First-principles data

CuAu-ordered GaP0.5As0.5 (P-4m2) | r²SCAN | volume of the conventional unit cell (4 atoms) 85.83 Å³